DFT results

crystal, space group, functional, result
Ba3Al3Si2, "P63/mmc, #194", r²SCAN, unit-cell volume (Z = 2) 429.3 Å³
K2La2ZrSn3O12, I4mm, r2SCAN+D3(BJ)-ATM, unit-cell volume (40 atoms) 539.2 Å³; volume per atom 13.48 Å³
(H3O)Cl5, "Cm, #8", PBE+D3, unit-cell volume 364.7 Å³; number of formula units Z 2; volume per atom 20.26 Å³
Pt3Au2, "P-3m1, #164", EAM (force field), unit-cell volume 83.36 Å³; number of atoms in the cell 5
Mg13Ni2Pb2, "Immm, #71", r²SCAN, unit-cell volume (34 atoms) 726.6 Å³
ZrRuSi, "Pnma, #62", GAM, unit-cell volume 187.2 Å³; number of formula units Z 4
rock-salt LaSe, Fm-3m, vdW-DF-cx, unit-cell volume (Z = 4) 219.9 Å³
BaPtF6, "R-3m, #166", SevenNet-l3i5 (machine-learned potential), "unit-cell volume (hexagonal axes, Z = 3) 374.7 Å³"
Hf3FeRh2, "P4/mmm, #123", MACE-MPA-0 (machine-learned potential), unit-cell volume 100.6 Å³; number of formula units Z 1
PbCuO2, Cmmm, r²SCAN, unit-cell volume (16 atoms) 222.4 Å³; volume per atom 13.90 Å³
Ta2IrNi8, "C2/m, #12", HSE, unit-cell volume 263.7 Å³; number of formula units Z 2
Cs4K3RbHg4Te4, P222, MACE-MPA-0 (machine-learned potential), unit-cell volume 670.4 Å³; number of atoms in the cell 16; volume per atom 41.90 Å³
FeIr3Ga2, P4/mmm, GGA-PBEsol, unit-cell volume 81.14 Å³; number of formula units Z 1
BaAgBiSeS2, "Pm, #6", MACE-MPA-0+D3(BJ) (machine-learned potential), unit-cell volume (Z = 2) 321.8 Å³
CuAu-ordered GaAlAs2, P-4m2, r2SCAN+rVV10, unit-cell volume 90.48 Å³; number of formula units Z 1
Fe6PtGa, "P4/mmm, #123", PET-OMat-S (machine-learned potential), unit-cell volume (8 atoms) 100.4 Å³
SrAg3Ni4O12, Im-3, r2SCAN+U, unit-cell volume (Z = 2) 406.4 Å³; volume per atom 10.16 Å³
WVS3Se, "P3m1, #156", SCAN+rVV10, unit-cell volume 110.2 Å³; number of formula units Z 1; volume per atom 18.37 Å³
RbKSb2S4, C2, GGA-PBEsol, unit-cell volume 486.2 Å³; number of formula units Z 2; volume per atom 30.39 Å³
C2F6Hg2O6S2, "P-1, #2", SevenNet-0+D3(BJ) (machine-learned potential), unit-cell volume (18 atoms) 274.1 Å³
Ba3CdGe4Si, Cm, PET-MAD-S 1.6 (machine-learned potential), unit-cell volume (18 atoms) 493.1 Å³; volume per atom 27.39 Å³
Cd4As5P3, "P2, #3", PET-OMAD-S (machine-learned potential), unit-cell volume 282.7 Å³; number of formula units Z 1
Pt3Zn3Ga2, Pmm2, PET-OMAD-S (machine-learned potential), unit-cell volume (8 atoms) 115.6 Å³; volume per atom 14.45 Å³
KMg4InAs4, "I-4m2, #119", r²SCAN, unit-cell volume 523.6 Å³; number of atoms in the cell 20